First-principles data

r2SCAN+D3(BJ) run on VSe2 (R3m, No. 160), at p = 4 GPa finished: a = 3.285 angstrom, unit cell dimension c = 17.98 angstrom, theoretical density = 6.192 g/cc, nearest-neighbor distance averaged over all atoms = 2.463 angstrom, minimum first-shell coordination distance d_min of V = 2.461 angstrom, maximum distance from V to its first-shell neighbors = 2.467 angstrom